{"compound": "In2GeS", "space_group": "No. 122", "method": "GGA-PBEsol", "volume [Å³ per atom]": 27.5}
{"compound": "Ca3Sc2S5", "space_group": "No. 166", "method": "r2SCAN+rVV10, from the Fermi surface", "mean plasma frequency [eV]": 3.47}